First-principles data

formula & space group & theory & result \\
\hline
tetragonal PtAg4Zn5 & P4/mmm & r2SCAN & unscreened Drude ħω_p 8.09 eV; lowest principal unscreened plasma frequency 7.90 eV; −Re(ε)/Im(ε) at a wavelength of 633 nm 1.4; absorptance averaged over the solar spectrum in the opaque limit 21 %; visible light transmittance of a 10 nm film 35 %; hyperbolic bandwidth 0.00 eV \\
Ca3Au4Sn4 & Immm & r2SCAN & unscreened Drude ħω_p 3.85 eV; lowest principal unscreened plasma frequency 3.59 eV; lowest plasmon frequency 11.98 eV; −Re(ε)/Im(ε) at a wavelength of 633 nm 0.48; absorptance averaged over the solar spectrum in the opaque limit 37 %; visible light transmittance of a 10 nm film 29 % \\
rhombohedral GaSnSe & R-3m & r²SCAN+rVV10 & unscreened Drude ħω_p 2.20 eV; lowest principal unscreened plasma frequency 1.21 eV; lowest plasmon frequency 14.71 eV; absorptance averaged over the solar spectrum in the opaque limit 68 %; visible light transmittance of a 10 nm film 48 %; hyperbolic bandwidth 0.19 eV \\
rhombohedral Mg4NiPd3 & R-3m & r2SCAN & unscreened Drude ħω_p 6.77 eV; lowest plasmon frequency 14.54 eV; −Re(ε)/Im(ε) at a wavelength of 633 nm 0.94; absorptance averaged over the solar spectrum in the opaque limit 27 %; visible light transmittance of a 10 nm film 38 %; hyperbolic bandwidth 0.00 eV \\
hexagonal ordered CaMg1.5Zn0.5 & P6_3/mmc & r2SCAN & unscreened Drude ħω_p 4.06 eV; lowest principal unscreened plasma frequency 3.84 eV; lowest plasmon frequency 10.53 eV; −Re(ε)/Im(ε) at a wavelength of 633 nm 1.6; absorptance averaged over the solar spectrum in the opaque limit 24 %; visible light transmittance of a 10 nm film 36 % \\
orthorhombic TaWS4 & Cmm2 & r²SCAN+rVV10 & unscreened Drude ħω_p 2.15 eV; lowest principal unscreened plasma frequency 0.66 eV; lowest plasmon frequency 1.01 eV; transparency bandwidth above the plasmon resonance 1.24 eV; absorptance averaged over the solar spectrum in the opaque limit 70 %; visible light transmittance of a 10 nm film 66 % \\
Ca3MgPd4 & P4/mmm & r2SCAN & unscreened Drude ħω_p 5.10 eV; lowest principal unscreened plasma frequency 4.80 eV; lowest plasmon frequency 9.38 eV; −Re(ε)/Im(ε) at a wavelength of 633 nm 1.3; absorptance averaged over the solar spectrum in the opaque limit 29 %; visible light transmittance of a 10 nm film 48 % \\
triclinic CuAuSn3 & P-1 & r2SCAN & unscreened Drude ħω_p 6.89 eV; lowest principal unscreened plasma frequency 6.05 eV; lowest plasmon frequency 12.93 eV; −Re(ε)/Im(ε) at a wavelength of 633 nm 1.4; absorptance averaged over the solar spectrum in the opaque limit 17 %; visible light transmittance of a 10 nm film 17 % \\
CoNi2Sb6 & P-31m & r2SCAN & unscreened Drude ħω_p 3.28 eV; lowest principal unscreened plasma frequency 2.54 eV; lowest plasmon frequency 16.78 eV; absorptance averaged over the solar spectrum in the opaque limit 37 %; visible light transmittance of a 10 nm film 9 %; hyperbolic bandwidth 0.10 eV \\
TmRh3B & Pm-3m & r2SCAN & unscreened Drude ħω_p 3.66 eV; lowest plasmon frequency 13.69 eV; absorptance averaged over the solar spectrum in the opaque limit 48 %; visible light transmittance of a 10 nm film 16 %; interband ε2 averaged over 800–2500 nm 15 \\
Ba2PtAu2 & C2/m & r2SCAN & unscreened Drude ħω_p 2.79 eV; lowest principal unscreened plasma frequency 2.35 eV; absorptance averaged over the solar spectrum in the opaque limit 57 %; visible light transmittance of a 10 nm film 39 %; hyperbolic bandwidth 0.00 eV; interband ε2 averaged over 800–2500 nm 15 \\
tetragonal Pt3Si & I4/mcm & r2SCAN & unscreened Drude ħω_p 2.58 eV; lowest principal unscreened plasma frequency 2.25 eV; lowest plasmon frequency 18.16 eV; absorptance averaged over the solar spectrum in the opaque limit 43 %; visible light transmittance of a 10 nm film 18 %; hyperbolic bandwidth 0.00 eV \\
rhombohedral Ti4Ni3Pd & R-3m & r2SCAN & unscreened Drude ħω_p 3.49 eV; lowest plasmon frequency 14.42 eV; absorptance averaged over the solar spectrum in the opaque limit 42 %; visible light transmittance of a 10 nm film 31 %; hyperbolic bandwidth 0.00 eV; interband ε2 averaged over 800–2500 nm 40 \\
Pt5Zn2Sn & Pbam & r2SCAN & unscreened Drude ħω_p 2.92 eV; lowest principal unscreened plasma frequency 2.71 eV; −Re(ε)/Im(ε) at a wavelength of 633 nm 0.49; absorptance averaged over the solar spectrum in the opaque limit 35 %; visible light transmittance of a 10 nm film 17 %; hyperbolic bandwidth 0.00 eV \\
tetragonal Mn2FeSi & I4/mmm & r2SCAN & unscreened Drude ħω_p 3.86 eV; lowest principal unscreened plasma frequency 2.30 eV; lowest plasmon frequency 19.05 eV; absorptance averaged over the solar spectrum in the opaque limit 46 %; visible light transmittance of a 10 nm film 21 %; hyperbolic bandwidth 0.00 eV \\
La2Cu4Al5 & Fmmm & r2SCAN & unscreened Drude ħω_p 3.25 eV; lowest principal unscreened plasma frequency 2.73 eV; lowest plasmon frequency 13.42 eV; −Re(ε)/Im(ε) at a wavelength of 633 nm 0.03; absorptance averaged over the solar spectrum in the opaque limit 41 %; visible light transmittance of a 10 nm film 18 % \\
cubic Pd6PtZn & Fm-3m & r2SCAN & unscreened Drude ħω_p 6.37 eV; −Re(ε)/Im(ε) at a wavelength of 633 nm 1.1; absorptance averaged over the solar spectrum in the opaque limit 24 %; visible light transmittance of a 10 nm film 28 %; interband ε2 averaged over 800–2500 nm 44 \\
Mo2Ga2Al7 & C2/m & r2SCAN & unscreened Drude ħω_p 3.20 eV; lowest principal unscreened plasma frequency 1.93 eV; lowest plasmon frequency 17.30 eV; absorptance averaged over the solar spectrum in the opaque limit 49 %; visible light transmittance of a 10 nm film 20 %; hyperbolic bandwidth 0.00 eV \\
tetragonal CoNi4Rh4 & I4/mmm & r2SCAN & unscreened Drude ħω_p 5.48 eV; lowest principal unscreened plasma frequency 5.35 eV; lowest plasmon frequency 23.00 eV; −Re(ε)/Im(ε) at a wavelength of 633 nm 0.62; absorptance averaged over the solar spectrum in the opaque limit 25 %; visible light transmittance of a 10 nm film 15 % \\
Y6Mg23Sb & Fm-3m & r2SCAN & unscreened Drude ħω_p 2.47 eV; lowest plasmon frequency 11.47 eV; −Re(ε)/Im(ε) at a wavelength of 633 nm 0.42; absorptance averaged over the solar spectrum in the opaque limit 32 %; visible light transmittance of a 10 nm film 22 %; interband ε2 averaged over 800–2500 nm 56 \\
hexagonal Hf6AuSn2 & P-62m & r2SCAN & unscreened Drude ħω_p 3.65 eV; lowest principal unscreened plasma frequency 1.75 eV; lowest plasmon frequency 15.94 eV; −Re(ε)/Im(ε) at a wavelength of 633 nm 0.01; absorptance averaged over the solar spectrum in the opaque limit 45 %; visible light transmittance of a 10 nm film 24 % \\
cubic MgPd2Cu & Fm-3m & r2SCAN & unscreened Drude ħω_p 5.76 eV; lowest plasmon frequency 15.60 eV; −Re(ε)/Im(ε) at a wavelength of 633 nm 0.65; absorptance averaged over the solar spectrum in the opaque limit 35 %; visible light transmittance of a 10 nm film 31 %; interband ε2 averaged over 800–2500 nm 28 \\
Sc2WRh9 & P4/mmm & r2SCAN & unscreened Drude ħω_p 4.88 eV; lowest principal unscreened plasma frequency 4.53 eV; lowest plasmon frequency 9.75 eV; −Re(ε)/Im(ε) at a wavelength of 633 nm 0.24; absorptance averaged over the solar spectrum in the opaque limit 33 %; visible light transmittance of a 10 nm film 14 % \\
ScFePd6 & P4/mmm & r2SCAN & unscreened Drude ħω_p 4.18 eV; lowest principal unscreened plasma frequency 3.85 eV; lowest plasmon frequency 8.79 eV; absorptance averaged over the solar spectrum in the opaque limit 39 %; visible light transmittance of a 10 nm film 16 %; hyperbolic bandwidth 0.00 eV \\
monoclinic IrZn8Ga2 & C2/m & r2SCAN & unscreened Drude ħω_p 4.79 eV; lowest principal unscreened plasma frequency 4.11 eV; lowest plasmon frequency 14.32 eV; absorptance averaged over the solar spectrum in the opaque limit 36 %; visible light transmittance of a 10 nm film 15 %; hyperbolic bandwidth 0.00 eV \\
tetragonal FeNi2Ga3 & P4/mmm & r2SCAN & unscreened Drude ħω_p 4.12 eV; lowest plasmon frequency 17.50 eV; −Re(ε)/Im(ε) at a wavelength of 633 nm 0.04; absorptance averaged over the solar spectrum in the opaque limit 42 %; visible light transmittance of a 10 nm film 28 %; interband ε2 averaged over 800–2500 nm 39 \\
La6Mg5Ga & Cmmm & r2SCAN & unscreened Drude ħω_p 2.37 eV; lowest principal unscreened plasma frequency 1.97 eV; lowest plasmon frequency 10.61 eV; −Re(ε)/Im(ε) at a wavelength of 633 nm 0.36; absorptance averaged over the solar spectrum in the opaque limit 40 %; visible light transmittance of a 10 nm film 25 % \\
monoclinic La2RuGa2 & C2/m & r2SCAN & unscreened Drude ħω_p 2.00 eV; lowest principal unscreened plasma frequency 1.84 eV; lowest plasmon frequency 12.83 eV; absorptance averaged over the solar spectrum in the opaque limit 43 %; visible light transmittance of a 10 nm film 21 %; hyperbolic bandwidth 0.00 eV \\
tetragonal Ba2PtSbN & P4/mmm & r²SCAN+rVV10 & unscreened Drude ħω_p 4.31 eV; lowest principal unscreened plasma frequency 0.80 eV; lowest plasmon frequency 10.37 eV; onset of interband transitions 0.84 eV; absorptance averaged over the solar spectrum in the opaque limit 55 % \\
orthorhombic LaMg5Ni & Cmcm & r2SCAN & unscreened Drude ħω_p 2.92 eV; lowest principal unscreened plasma frequency 1.91 eV; lowest plasmon frequency 11.39 eV; −Re(ε)/Im(ε) at a wavelength of 633 nm 0.50; absorptance averaged over the solar spectrum in the opaque limit 32 %; visible light transmittance of a 10 nm film 21 % \\
Zr4AgSi4 & C2/m & r2SCAN & unscreened Drude ħω_p 3.00 eV; lowest principal unscreened plasma frequency 2.88 eV; lowest plasmon frequency 17.46 eV; absorptance averaged over the solar spectrum in the opaque limit 48 %; visible light transmittance of a 10 nm film 25 %; hyperbolic bandwidth 0.00 eV \\
orthorhombic VMo5 & Cmmm & r2SCAN & unscreened Drude ħω_p 7.58 eV; lowest principal unscreened plasma frequency 7.36 eV; lowest plasmon frequency 11.15 eV; −Re(ε)/Im(ε) at a wavelength of 633 nm 0.04; absorptance averaged over the solar spectrum in the opaque limit 34 %; visible light transmittance of a 10 nm film 14 % \\